Simulation summary

GGA-PBEsol predicts that TaHfSi2 (P4/mmm) has a cell volume V (4 atoms) of 63.58 Å³ and a volume per atom of 15.90 Å³.
r2SCAN meta-GGA gives In2Cu3Au (Amm2) a cell volume V of 190.4 Å³, a number of atoms in the cell of 12 and a volume per atom of 15.87 Å³.
GGA-PBEsol gives Mn8CrVTi6 (I4/mmm) a cell volume V of 392.2 Å³ and a number of atoms in the cell of 32.
rev-vdW-DF2 gives FeSbSe4 (P-6m2) a cell volume V of 133.7 Å³, a number of atoms in the cell of 6 and a volume per atom of 22.29 Å³.
GGA-PBEsol gives CoAg2Mo (Cmcm) a cell volume V (Z = 4) of 236.7 Å³ and a volume per atom of 14.79 Å³.
r2SCAN meta-GGA predicts that Nb2CoAl3 (Cmmm) (remark: doubtful) has a cell volume V (12 atoms) of 184.1 Å³.
GGA-PBEsol gives Pt3PdCo4 (Cm) a cell volume V of 206.0 Å³ and a number of formula units Z of 2.
GGA-PBE predicts that CuNaS (P4/nmm) has a cell volume V of 102.4 Å³ and a number of formula units Z of 2.